| Crystal | Space group | Functional | Remark | Result |
|---|---|---|---|---|
| Ag₂GeHgS₂Te₂ | Fmm2, no. 42 | r2SCAN+SOC | - | volume of the conventional unit cell (32 atoms) 882.4 Å³ |
| Ir₄MgZnAl₂ intermetallic | I4/mmm, no. 139 | PBEsol | - | volume of the conventional unit cell (16 atoms) 217.6 Å³ |
| Tl₃AgMg₂F₉ (thallium silver magnesium fluoride) | C2/m, no. 12 | r2SCAN | - | volume of the conventional unit cell 435.6 Å³; number of formula units Z 2; volume per atom 14.52 Å³ |
| Ti₃Mg₂ intermetallic | R-3m, no. 166 | PBEsol | - | volume of the conventional unit cell (hexagonal axes, Z = 3) 273.9 Å³ |
| PdAl₂Cl₈ (palladium aluminum chloride) | P2₁/c, no. 14 | r2SCAN+rVV10 | - | volume of the conventional unit cell (Z = 2) 586.7 Å³; volume per atom 26.67 Å³ |
| NSb₃Th | P4/nmm, no. 129 | PBEsol | - | volume of the conventional unit cell 250.3 Å³; number of atoms in the cell 10; volume per atom 25.03 Å³ |
| As₂BIn₃Sb₂ | Amm2, no. 38 | PET-OMAD-S (machine-learned potential) | - | volume of the conventional unit cell (16 atoms) 428.9 Å³; volume per atom 26.81 Å³ |
| SiTi | I-4m2, no. 119 | PET-OMAD-S (machine-learned potential) | - | volume of the conventional unit cell 61.95 Å³; number of formula units Z 2 |
| Co₇Ge₃ (cobalt germanide) | C2/m, no. 12 | r2SCAN | - | volume of the conventional unit cell (Z = 2) 230.4 Å³; volume per atom 11.52 Å³ |
| NdRh2GeSi | P4/mmm | r2SCAN | - | volume of the conventional unit cell (10 atoms) 175.2 Å³ |
| GeSe₄Tl₄ | P-42₁c, no. 114 | HSE06 | - | volume of the conventional unit cell (Z = 2) 616.9 Å³ |
| cubic perovskite sodium metaniobate | - | r2SCAN | - | volume of the conventional unit cell 61.55 Å³; number of atoms in the cell 5 |
| Pt₂PbSn intermetallic | Fdd2, no. 43 | r2SCAN | - | volume of the conventional unit cell 1363 Å³; number of atoms in the cell 64 |
| Nb₃Mo intermetallic | P4/mmm, no. 123 | r2SCAN+D3(BJ)-ATM+SOC | - | volume of the conventional unit cell 68.54 Å³; number of formula units Z 1 |
| CsBaTaSe4 | P21/m | r2SCAN+rVV10 | - | volume of the conventional unit cell (14 atoms) 489.7 Å³ |
| Ga5As4P | I-4 | r2SCAN+rVV10 | - | volume of the conventional unit cell 439.6 Å³; number of atoms in the cell 20; volume per atom 21.98 Å³ |
| C₂MgSiTi₄ | P-6m2, no. 187 | PET-OMAD-S (machine-learned potential) | - | volume of the conventional unit cell (Z = 1) 110.1 Å³ |
| TaCu₃ intermetallic | Pmmn, no. 59 | MACE-MPA-0 (machine-learned potential) | - | volume of the conventional unit cell 107.5 Å³; number of formula units Z 2 |
| FeNiB₂ (iron nickel boride) | Pmn2₁, no. 31 | PET-OMat-S (machine-learned potential) | doubtful: it relaxed to a cell whose proportions differ from the given one's by over 8% | volume of the conventional unit cell 63.43 Å³; number of atoms in the cell 8 |
| Cs₇Th₆Cl₃₁ (cesium thorium chloride) | R-3, no. 148 | r2SCAN | - | volume of the conventional unit cell (hexagonal axes, Z = 3) 4031 Å³; volume per atom 30.54 Å³ |
| La₂HfO₄ (lanthanum hafnium oxide) | C2/m, no. 12 | r2SCAN+rVV10 | - | volume of the conventional unit cell 489.2 Å³; number of atoms in the cell 28 |
| PdTi2Ge2 | P4/mbm | PET-OMAD-S (machine-learned potential) | - | volume of the conventional unit cell (10 atoms) 153.8 Å³; volume per atom 15.38 Å³ |
| La3InGa | Fmmm | PET-MAD-S 1.6 (machine-learned potential) | - | volume of the conventional unit cell 1191 Å³; number of formula units Z 8 |
| Sr₄ZnCdO₆ (strontium zinc cadmium oxide) | C2/m, no. 12 | PBEsol | - | volume of the conventional unit cell 368.6 Å³; number of formula units Z 2 |
| AlCdN₃Si | P2₁, no. 4 | r2SCAN+rVV10 | - | volume of the conventional unit cell (12 atoms) 135.3 Å³ |
| Tl4O(CO3) | Cm | r2SCAN | - | volume of the conventional unit cell 395.3 Å³; number of formula units Z 2 |
| β-Ag2Te | P21/c | r2SCAN+rVV10 | - | volume of the conventional unit cell 282.6 Å³; number of formula units Z 4 |
| Sr₂TiSnO₆ (strontium titanium tin oxide) | I4/m, no. 87 | PBEsol | - | volume of the conventional unit cell 249.6 Å³; number of atoms in the cell 20 |
| Na₃P₁₁ (sodium phosphide) | Pbcn, no. 60 | r2SCAN | - | volume of the conventional unit cell 1286 Å³; number of atoms in the cell 56 |
| MgCd₇O₈ (magnesium cadmium oxide) | Pm, no. 6 | MACE-MPA-0 (machine-learned potential) | - | volume of the conventional unit cell 261.8 Å³; number of formula units Z 1 |
| Sr2AgSb2 | C2/m | r2SCAN+rVV10 | - | volume of the conventional unit cell 621.4 Å³; number of formula units Z 4; volume per atom 31.07 Å³ |
| BaMo₃Te₃ (barium molybdenum telluride) | P6₃/m, no. 176 | optB88-vdW | - | volume of the conventional unit cell 379.3 Å³; number of formula units Z 2; volume per atom 27.10 Å³ |